Q: What does r²SCAN and HSE06 give for MnCr2Se2S2 in F-43m (remark: signs depend on the cell's orientation)?
A: The piezoelectric strain constant d14 is 0.4 pC/N.

Task: estimate the DFT-r2SCAN result for YBO2Te in Cmc21 (remark: signs depend on the cell's orientation).
Answer: piezoelectric strain constant d15 0.1 pC/N, piezoelectric strain constant d24 0.8 pC/N, piezoelectric strain constant d31 0.4 pC/N, piezoelectric strain constant d32 -0.8 pC/N and piezoelectric strain constant d33 -0.3 pC/N

Task: estimate the DFT-r2SCAN result for BaSiB₂Se₆ in P1, No. 1 (remark: signs depend on the cell's orientation).
Answer: piezoelectric strain constant d31 -1.7 pC/N, piezoelectric strain constant d32 -0.3 pC/N, piezoelectric strain constant d33 7.2 pC/N, piezoelectric strain constant d34 -4.8 pC/N, piezoelectric strain constant d35 8.0 pC/N and piezoelectric strain constant d36 8.3 pC/N

Q: What does DFT-r2SCAN give for IrSi₃As₂ in P1, No. 1 (remark: signs depend on the cell's orientation)?
A: The piezoelectric strain constant d21 is 0.4 pC/N, the piezoelectric strain constant d22 is -0.6 pC/N, the piezoelectric strain constant d23 is 0.2 pC/N, the piezoelectric strain constant d24 is 0.5 pC/N, the piezoelectric strain constant d25 is -0.1 pC/N and the piezoelectric strain constant d26 is -0.3 pC/N.

Q: What does DFT-r2SCAN give for La₅Y₁₁O₂₄ in P1, No. 1 (remark: signs depend on the cell's orientation)?
A: The piezoelectric strain constant d31 is -0.1 pC/N, the piezoelectric strain constant d32 is 0.1 pC/N, the piezoelectric strain constant d33 is 0.7 pC/N, the piezoelectric strain constant d34 is -1.2 pC/N, the piezoelectric strain constant d35 is -0.5 pC/N and the piezoelectric strain constant d36 is 0.0 pC/N.

Task: estimate the r²SCAN and HSE06 result for Y6FeSi2S14 in P3 (remark: signs depend on the cell's orientation).
Answer: piezoelectric strain constant d11 -0.3 pC/N, piezoelectric strain constant d14 0.4 pC/N, piezoelectric strain constant d15 5.4 pC/N, piezoelectric strain constant d22 -0.2 pC/N, piezoelectric strain constant d31 24.2 pC/N and piezoelectric strain constant d33 -60.4 pC/N

Task: estimate the r²SCAN+U and HSE06 result for V₃W(PO₄)₆ in P1, No. 1 (remark: signs depend on the cell's orientation).
Answer: piezoelectric strain constant d21 -0.8 pC/N, piezoelectric strain constant d22 -0.1 pC/N, piezoelectric strain constant d23 2.0 pC/N, piezoelectric strain constant d24 -5.8 pC/N, piezoelectric strain constant d25 5.9 pC/N and piezoelectric strain constant d26 -0.7 pC/N

Task: estimate the r²SCAN+rVV10 and r²SCAN result for Ca₃GeSe₄ in Pmm2, No. 25 (remark: signs depend on the cell's orientation).
Answer: piezoelectric strain constant d15 32.7 pC/N, piezoelectric strain constant d24 14.2 pC/N, piezoelectric strain constant d31 -3.2 pC/N, piezoelectric strain constant d32 1.6 pC/N and piezoelectric strain constant d33 5.5 pC/N